First-principles data

Within r²SCAN shifted to the HSE06 gap, Na₄ScSbO₆ in C2 is found to have a refractive index at long wavelengths of 1.76, an electronic permittivity of 3.12, a refractive index at 589 nm of 1.79, a birefringence at long wavelengths of 0.057, a birefringence at 589 nm of 0.063 and a Abbe number of 38.